Crystal  Space group  Method  Result
Cs2PdTe2  Immm  WC  volume of the unit cell 372.8 Å³; number of atoms in the cell 10
Cd4MgSe5  I-4  r²SCAN  conventional cell volume (20 atoms) 566.4 Å³; volume per atom 28.32 Å³
YNi4Ga  Cmmm  PET-OMat-S (machine-learned potential)  conventional cell volume (12 atoms) 168.9 Å³
Cd2Hg2ZnS5  R3m  PET-OMAD-S (machine-learned potential)  volume of the unit cell (hexagonal axes) 714.6 Å³; number of atoms in the cell 30
cubic Laves phase HfMo2  -  r²SCAN  unit cell volume 430.8 Å³; number of atoms in the cell 24
LiAgSe  P4/nmm  MACE-MPA-0 (machine-learned potential)  volume of the unit cell 110.7 Å³; number of atoms in the cell 6; volume per atom 18.46 Å³
Li2SnTe3  Imm2  PET-OMAD-S+D3(BJ) (machine-learned potential)  volume of the unit cell 355.9 Å³; number of atoms in the cell 12; volume per atom 29.66 Å³
InGa2AlP4  Cm  GFN1-xTB (tight binding)  volume of the conventional unit cell 366.1 Å³; number of atoms in the cell 16
Pd2Au3In2Si3  P2/m  PET-OMat-S (machine-learned potential)  unit cell volume 184.1 Å³; number of atoms in the cell 10
Pd5Ni4  I4/mmm  GGA-PBEsol  unit-cell volume (Z = 2) 231.4 Å³
ScNiPt3Au  R3m  HSE  conventional cell volume (hexagonal axes, Z = 3) 286.3 Å³
Ta2CrRh9  P-3m1  r2SCAN+rVV10  volume of the conventional unit cell 168.6 Å³; number of formula units Z 1
Cu18Au6TlTe  Cmcm  r²SCAN  unit-cell volume (Z = 4) 1500 Å³
Li3LaPAs  P3m1  SevenNet-0 (machine-learned potential)  cell volume V 112.8 Å³; number of formula units Z 1; volume per atom 18.80 Å³
Rb2TeI6  Fm-3m  r²SCAN  volume of the unit cell (36 atoms) 1629 Å³; volume per atom 45.26 Å³
Be4TeSe3  I-42m  vdW-DF-cx  cell volume V (16 atoms) 294.9 Å³
YPt3P  I4mm  MACE-MPA-0 (machine-learned potential)  unit cell volume 176.1 Å³; number of atoms in the cell 10; volume per atom 17.61 Å³
Sr2ZrRuO6  I4/m  GGA-PBE  unit cell volume (Z = 2) 265.2 Å³
CaCo4O8  C2/m  r2SCAN+U  cell volume 298.7 Å³; number of atoms in the cell 26; volume per atom 11.49 Å³
CaMnGe  P4/nmm  GGA-PBE  conventional cell volume (6 atoms) 125.8 Å³; volume per atom 20.96 Å³
TiZrPtSe6  P312  r2SCAN+rVV10  unit-cell volume (9 atoms) 212.9 Å³; volume per atom 23.65 Å³
B4PN3  Cm  PET-OMAD-S (machine-learned potential)  conventional cell volume (16 atoms) 116.3 Å³
NaMgSCl  Pnma  SCAN  unit-cell volume (16 atoms) 352.6 Å³
Y4Mn5Al3  C2/m  r2SCAN+rVV10  unit cell volume (24 atoms) 479.0 Å³; volume per atom 19.96 Å³